Simulation summary

1. tetragonal CuCr2O4 (copper chromite) (I41/amd), (110)-oriented surface, top layer half a plane of Cu, then 2 O, from the bulk band edges: HSE valence band maximum below the vacuum level 6.6 eV
2. tetragonal SrCu2(BO3)2 (SCBO) (I4/mcm), (101)-oriented surface, top layer O, then Cu, from the bulk band edges: HSE valence band maximum below the vacuum level 6.3 eV
3. Cd2GeSiP4 (I-4), (001) surface, ending in half a plane of CdGe over 2 P, from the bulk band edges: HSE valence band maximum below the vacuum level 4.9 eV
4. trigonal Ba3Si6O9N4 (P3), (10-10)-oriented surface, top layer O, then SiO, from the bulk band edges: r²SCAN valence band maximum below the vacuum level 6.2 eV
5. orthorhombic Y2Se3 (yttrium(III) selenide) (Fddd), (001)-oriented surface, top layer YSe2, then Y2Se2, from the bulk band edges: r2SCAN+rVV10 valence band maximum below the vacuum level 5.3 eV
6. cubic LiSr4B3N6 (Im-3m), (100)-oriented surface: r2SCAN+rVV10 valence band maximum below the vacuum level 2.1 eV
7. monoclinic In2HfSe3 (P21/m), 2D sheet, 2 layers: HSE valence band maximum below the vacuum level 4.2 eV
8. Ca3(BO3)2 (R-3c), (01-12) surface, ending in O over Ca, from the bulk band edges: HSE valence band maximum below the vacuum level 6.7 eV
9. monoclinic K3DyAs2S8 (C2/c), (110)-oriented surface, top layer K, then As, from the bulk band edges: HSE (remark: 4f levels left out) valence band maximum below the vacuum level 6.2 eV
10. orthorhombic MgSi2B12 (Pnma), (001)-oriented surface, top layer MgB6, then Si, from the bulk band edges: HSE valence band maximum below the vacuum level 5.6 eV
11. B1 zinc oxide, (100)-oriented surface: r²SCAN valence band maximum below the vacuum level 5.2 eV; vs expt.: ZnO (P63mc): surface ionisation energy 8 eV (approximate)
12. orthorhombic BiSnSe2Br (Pnma), (001)-oriented surface: r2SCAN+rVV10 valence band maximum below the vacuum level 5.9 eV
13. tetragonal AgCu2PS4 (I-42m), (112)-oriented surface, top layer 2 S, then S, from the bulk band edges: HSE valence band maximum below the vacuum level 6.3 eV
14. tetragonal BeCd3Te4 (I-42m), (100)-oriented surface, 9.4 Å film: HSEsol valence band maximum below the vacuum level 5.9 eV
15. rhombohedral ZrTiF6 (R-3m), (01-12)-oriented surface, top layer F, then ZrTiF4, from the bulk band edges: r2SCAN+U valence band maximum below the vacuum level 4.2 eV
16. tetragonal NdAgCl4 (I41/a), (100)-oriented surface: r2SCAN+rVV10 (remark: 4f levels left out) valence band maximum below the vacuum level 7.2 eV
17. cubic perovskite cesium cadmium fluoride, (210)-oriented surface, top layer F (out of CdF2), then Cs (out of CsF) and CdF2, from the bulk band edges: r²SCAN valence band maximum below the vacuum level 7.1 eV
18. tetragonal Cu4CdZnSn2S8 (P-42m), (102)-oriented surface, top layer S, then Cu2ZnSnS2, from the bulk band edges: HSE valence band maximum below the vacuum level 5.9 eV
19. CrAsS4, 2D sheet, on the lattice of CrPS4: rev-vdW-DF2 valence band maximum below the vacuum level 5.8 eV
20. Ruddlesden-Popper Ba2ZrO4 (I4/mmm), (001)-oriented surface, top layer O, then Ba, from the bulk band edges: r²SCAN valence band maximum below the vacuum level 4.0 eV
21. Sr3Al2O6 (I4/mmm), (105) surface, ending in O over O, from the bulk band edges: r²SCAN valence band maximum below the vacuum level 4.7 eV
22. orthorhombic C9H11ClCuN6 (Pmn21), (100)-oriented surface, top layer CuC3N2H3Cl, then H, from the bulk band edges: r2SCAN+rVV10 valence band maximum below the vacuum level 6.4 eV
23. AuGaO2 (P42/mmc), (110) surface: r²SCAN valence band maximum below the vacuum level 5.3 eV
24. monoclinic Al2Si2O7 (P21/c), (100)-oriented surface: r²SCAN valence band maximum below the vacuum level 8.4 eV